DFT results

With PET-OMat-S (machine-learned potential), we obtain for delafossite copper indium oxide a unit cell volume (hexagonal axes) of 170.9 Å³ and a number of formula units Z of 3.
With PET-OMat-S (machine-learned potential), we obtain for Mn2Zr2CSi2 [I4/mmm] a cell volume (Z = 2) of 196.5 Å³ and a volume per atom of 14.03 Å³.
Calculations on Mo1 O7 Sc1 V1 [P-1, No. 2] with r2SCAN+U yield a conventional cell volume of 309.2 Å³ and a number of formula units Z of 2.
With DFT-PBEsol, we obtain for Ca2CoMoO6 [I4/m] a volume of the conventional unit cell of 224.5 Å³ and a number of formula units Z of 2.
With DFT-PBE, we obtain for Fe2O3 [R-3c] a cell volume (hexagonal axes) of 266.8 Å³ and a number of formula units Z of 6.
With MACE-MPA-0 (machine-learned potential), we obtain for cobalt(II) chromate (CoCrO4) [Cmcm, No. 63] a cell volume (Z = 4) of 305.2 Å³.
Calculations on w-boron nitride [P63mc, No. 186] with WC yield a volume of the unit cell (Z = 2) of 23.51 Å³ and a volume per atom of 5.877 Å³.
Calculations on Mn5CrO12 [C2/m] with r2SCAN+U+rVV10 yield a cell volume V of 375.8 Å³ and a number of atoms in the cell of 36.
With DFT-r2SCAN, we obtain for Sc1 Se2 Zn1 [P4/mmm, No. 123] a conventional cell volume (Z = 1) of 81.04 Å³.
With PET-OMat-S (machine-learned potential), we obtain for EuIn2Ge2 [P4mm] a unit-cell volume (5 atoms) of 151.0 Å³.
Calculations on Ge2 Si1 Sn1 [P-4m2, No. 115] with DFT-r2SCAN yield a unit cell volume of 99.04 Å³ and a number of formula units Z of 1.
Calculations on Ag1 Cu1 Hf1 In1 [F-43m, No. 216] with DFT-PBEsol yield a cell volume V of 275.8 Å³ and a number of atoms in the cell of 16.